First-principles data

crystal  space group  method  result
PbPdYb  P-62m  r2SCAN meta-GGA  Im ε_inter at ħω = 0.5 eV 72; Im ε_inter at ħω = 0.75 eV 38; Im ε_inter at ħω = 1 eV 22; Im ε_inter at ħω = 1.25 eV 28; Im ε_inter at ħω = 1.5 eV 26; Im ε_inter at ħω = 2 eV 21
FeSc6S2  P-62m  r2SCAN meta-GGA  Im ε_inter at ħω = 3 eV 11; Im ε_inter at ħω = 5 eV 6.1
PtLiF6  R-3  r2SCAN meta-GGA  Im ε_inter at ħω = 0.5 eV 4.1; Im ε_inter at ħω = 0.75 eV 0.01; Im ε_inter at ħω = 1 eV 0.00; Im ε_inter at ħω = 1.25 eV 0.00; Im ε_inter at ħω = 1.5 eV 0.00; Im ε_inter at ħω = 2 eV 0.82
Zn3AgRb4F12  Im-3m  r2SCAN meta-GGA  Im ε_inter at ħω = 3 eV 0.11; Im ε_inter at ħω = 5 eV 0.03
MoWV3  C2/m  r2SCAN meta-GGA  Im ε_inter at ħω = 0.5 eV 111; Im ε_inter at ħω = 0.75 eV 49; Im ε_inter at ħω = 1 eV 33; Im ε_inter at ħω = 1.25 eV 28; Im ε_inter at ħω = 1.5 eV 29; Im ε_inter at ħω = 2 eV 27
Ir5Ru2Ni2  P-1  r2SCAN meta-GGA  Im ε_inter at ħω = 0.5 eV 245; Im ε_inter at ħω = 0.75 eV 152; Im ε_inter at ħω = 1 eV 114; Im ε_inter at ħω = 1.25 eV 82; Im ε_inter at ħω = 1.5 eV 61; Im ε_inter at ħω = 2 eV 36
Ga12PdEr4  Im-3m  r2SCAN meta-GGA  Im ε_inter at ħω = 0.5 eV 121; Im ε_inter at ħω = 0.75 eV 75; Im ε_inter at ħω = 1 eV 58; Im ε_inter at ħω = 1.25 eV 47; Im ε_inter at ħω = 1.5 eV 38; Im ε_inter at ħω = 2 eV 27
Sr3Zn2As4  C2/m  r2SCAN+rVV10  Im ε_inter at ħω = 0.5 eV 0.77; Im ε_inter at ħω = 0.75 eV 0.60; Im ε_inter at ħω = 1 eV 1.0; Im ε_inter at ħω = 1.25 eV 1.3; Im ε_inter at ħω = 1.5 eV 1.9; Im ε_inter at ħω = 2 eV 2.5
Mo3NbTi2  Cmmm  r2SCAN meta-GGA  Im ε_inter at ħω = 0.5 eV 111; Im ε_inter at ħω = 0.75 eV 48; Im ε_inter at ħω = 1 eV 30; Im ε_inter at ħω = 1.25 eV 31; Im ε_inter at ħω = 1.5 eV 17; Im ε_inter at ħω = 2 eV 18
NiZr3Si3  C2/m  r2SCAN meta-GGA  Im ε_inter at ħω = 0.5 eV 63; Im ε_inter at ħω = 0.75 eV 42; Im ε_inter at ħω = 1 eV 30; Im ε_inter at ħω = 1.25 eV 27; Im ε_inter at ħω = 1.5 eV 24; Im ε_inter at ħω = 2 eV 20
Pt4RhNi4  I4/mmm  r2SCAN meta-GGA  Im ε_inter at ħω = 3 eV 13; Im ε_inter at ħω = 5 eV 5.1
CuPd2Mg8  C2/m  r2SCAN meta-GGA  Im ε_inter at ħω = 3 eV 6.4; Im ε_inter at ħω = 5 eV 2.1
AgTeSe2  I4mm  r2SCAN meta-GGA  Im ε_inter at ħω = 0.5 eV 101; Im ε_inter at ħω = 0.75 eV 37; Im ε_inter at ħω = 1 eV 18; Im ε_inter at ħω = 1.25 eV 12; Im ε_inter at ħω = 1.5 eV 13; Im ε_inter at ħω = 2 eV 30
Al4Ti2C5  R-3m  r2SCAN meta-GGA  Im ε_inter at ħω = 3 eV 5.8; Im ε_inter at ħω = 5 eV 7.0
Al7Ga12Zn  R-3  r2SCAN meta-GGA  Im ε_inter at ħω = 0.5 eV 359; Im ε_inter at ħω = 0.75 eV 206; Im ε_inter at ħω = 1 eV 124; Im ε_inter at ħω = 1.25 eV 74; Im ε_inter at ħω = 1.5 eV 48; Im ε_inter at ħω = 2 eV 22
Ag4Mg4Ba  I4/m  r2SCAN meta-GGA  Im ε_inter at ħω = 3 eV 4.6; Im ε_inter at ħω = 5 eV 2.6
ordered Mg0.75Zn0.25  Cmcm  r2SCAN meta-GGA  Im ε_inter at ħω = 0.5 eV 112; Im ε_inter at ħω = 0.75 eV 79; Im ε_inter at ħω = 1 eV 97; Im ε_inter at ħω = 1.25 eV 58; Im ε_inter at ħω = 1.5 eV 43; Im ε_inter at ħω = 2 eV 18
Ag2SF  Imma  r2SCAN meta-GGA  Im ε_inter at ħω = 0.5 eV 6.5; Im ε_inter at ħω = 0.75 eV 15; Im ε_inter at ħω = 1 eV 18; Im ε_inter at ħω = 1.25 eV 13; Im ε_inter at ħω = 1.5 eV 7.3; Im ε_inter at ħω = 2 eV 4.0
Al4Pt3Y2Si  P-4m2  r2SCAN meta-GGA  Im ε_inter at ħω = 3 eV 10; Im ε_inter at ħω = 5 eV 8.5
HfAuZn  P63/mmc  r2SCAN meta-GGA  Im ε_inter at ħω = 0.5 eV 74; Im ε_inter at ħω = 0.75 eV 31; Im ε_inter at ħω = 1 eV 21; Im ε_inter at ħω = 1.25 eV 17; Im ε_inter at ħω = 1.5 eV 14; Im ε_inter at ħω = 2 eV 18
YLa3  Cmmm  r2SCAN meta-GGA  Im ε_inter at ħω = 0.5 eV 104; Im ε_inter at ħω = 0.75 eV 72; Im ε_inter at ħω = 1 eV 54; Im ε_inter at ħω = 1.25 eV 41; Im ε_inter at ħω = 1.5 eV 30; Im ε_inter at ħω = 2 eV 22
Au2PdMg2  C2/m  r2SCAN meta-GGA  Im ε_inter at ħω = 0.5 eV 65; Im ε_inter at ħω = 0.75 eV 72; Im ε_inter at ħω = 1 eV 52; Im ε_inter at ħω = 1.25 eV 24; Im ε_inter at ħω = 1.5 eV 13; Im ε_inter at ħω = 2 eV 8.0
InRuNiZr  F-43m  r2SCAN meta-GGA  Im ε_inter at ħω = 0.5 eV 47; Im ε_inter at ħω = 0.75 eV 37; Im ε_inter at ħω = 1 eV 17; Im ε_inter at ħω = 1.25 eV 25; Im ε_inter at ħω = 1.5 eV 21; Im ε_inter at ħω = 2 eV 19
Fe5Ca2B4  Fmmm  r2SCAN meta-GGA  Im ε_inter at ħω = 0.5 eV 26; Im ε_inter at ħω = 0.75 eV 26; Im ε_inter at ħω = 1 eV 22; Im ε_inter at ħω = 1.25 eV 23; Im ε_inter at ħω = 1.5 eV 20; Im ε_inter at ħω = 2 eV 15